Pb$_{2}$SnZr$_{3}$O$_{9}$ (P4/mmm, tetragonal); r²SCAN; unit-cell volume (15 atoms): 215.6 Å³; volume per atom: 14.37 Å³
YIrSi$_{3}$ (I4mm, tetragonal); r²SCAN; unit-cell volume: 170.5 Å³; number of atoms in the cell: 10
PdBe$_{3}$ (I4/mmm, tetragonal); r²SCAN; unit-cell volume: 79.12 Å³; number of atoms in the cell: 8
VO2(M1) (P21/c); r²SCAN; unit-cell volume (Z = 4): 116.8 Å³
UGa (P$\bar{6}$m2, hexagonal); HSE (remark: doubtful); unit-cell volume (Z = 1): 38.69 Å³
LaFeSi2 (Cmcm); r²SCAN; unit-cell volume (Z = 4): 297.6 Å³; volume per atom: 18.60 Å³
KRbMg$_{2}$As$_{2}$ (P4mm, tetragonal); PET-OMAD-S (machine-learned potential); unit-cell volume: 163.8 Å³; number of atoms in the cell: 6
V$_{2}$NbC$_{3}$ (P$\bar{3}$m1, trigonal); MACE-MPA-0 (machine-learned potential); unit-cell volume: 58.88 Å³; number of atoms in the cell: 6